Computed values

Calculations on ScRuSb2 in P4/nmm with r2SCAN meta-GGA yield an unscreened plasma frequency of 4.92 eV, a root mean square (RMS) electron velocity on the Fermi surface of 7.46 ×10⁵ m/s, a figure of merit ρ0λ of 16.6 ×10⁻¹⁶ Ω m², a lowest free-carrier plasma energy of 3.08 eV, a maximum plasma energy ħω_p of 5.62 eV and a resistivity × MFP along the best axis of 13.4 ×10⁻¹⁶ Ω m².
With r2SCAN meta-GGA, we obtain for Mn2Zn in Cmcm an unscreened plasma frequency of 3.50 eV, a root mean square (RMS) electron velocity on the Fermi surface of 3.37 ×10⁵ m/s, a figure of merit ρ0λ of 15.7 ×10⁻¹⁶ Ω m², a lowest free-carrier plasma energy of 2.53 eV, a maximum plasma energy ħω_p of 3.98 eV and a resistivity × MFP along the best axis of 12.8 ×10⁻¹⁶ Ω m².
Calculations on MgIr2Ge2 in P4/nmm with r2SCAN meta-GGA yield an unscreened plasma frequency of 4.36 eV, a root mean square (RMS) electron velocity on the Fermi surface of 6.33 ×10⁵ m/s, a figure of merit ρ0λ of 18.0 ×10⁻¹⁶ Ω m², a lowest free-carrier plasma energy of 3.18 eV, a maximum plasma energy ħω_p of 4.84 eV and a resistivity × MFP along the best axis of 14.7 ×10⁻¹⁶ Ω m².
Calculations on WMo3Te2Se4S2 in P3m1 with r2SCAN+rVV10 yield an unscreened plasma frequency of 0.51 eV, a root mean square (RMS) electron velocity on the Fermi surface of 1.81 ×10⁵ m/s, a figure of merit ρ0λ of 376 ×10⁻¹⁶ Ω m², a lowest free-carrier plasma energy of 0.00 eV, a maximum plasma energy ħω_p of 0.63 eV and a resistivity × MFP along the best axis of 250 ×10⁻¹⁶ Ω m².
Calculations on Ir3PdGe4 in Pm with r2SCAN meta-GGA yield an unscreened plasma frequency of 3.84 eV, a root mean square (RMS) electron velocity on the Fermi surface of 5.64 ×10⁵ m/s, a figure of merit ρ0λ of 20.4 ×10⁻¹⁶ Ω m², a lowest free-carrier plasma energy of 2.10 eV, a maximum plasma energy ħω_p of 5.52 eV and a resistivity × MFP along the best axis of 10.7 ×10⁻¹⁶ Ω m².
With r2SCAN meta-GGA, we obtain for La2Au4ZnGa3 in P-4m2 an unscreened plasma frequency of 4.26 eV, a root mean square (RMS) electron velocity on the Fermi surface of 5.18 ×10⁵ m/s, a figure of merit ρ0λ of 15.1 ×10⁻¹⁶ Ω m², a lowest free-carrier plasma energy of 2.93 eV, a maximum plasma energy ħω_p of 4.79 eV and a resistivity × MFP along the best axis of 11.9 ×10⁻¹⁶ Ω m².
Calculations on TaFeRuIr in Pmmm with r2SCAN meta-GGA yield an unscreened plasma frequency of 4.35 eV, a root mean square (RMS) electron velocity on the Fermi surface of 4.21 ×10⁵ m/s, a figure of merit ρ0λ of 12.1 ×10⁻¹⁶ Ω m², a lowest free-carrier plasma energy of 3.96 eV, a maximum plasma energy ħω_p of 4.65 eV and a resistivity × MFP along the best axis of 10.4 ×10⁻¹⁶ Ω m².
With r2SCAN meta-GGA, we obtain for YNbFe2 in P4/mmm an unscreened plasma frequency of 2.09 eV, a root mean square (RMS) electron velocity on the Fermi surface of 1.88 ×10⁵ m/s, a figure of merit ρ0λ of 23.4 ×10⁻¹⁶ Ω m², a lowest free-carrier plasma energy of 1.92 eV, a maximum plasma energy ħω_p of 2.18 eV and a resistivity × MFP along the best axis of 21.4 ×10⁻¹⁶ Ω m².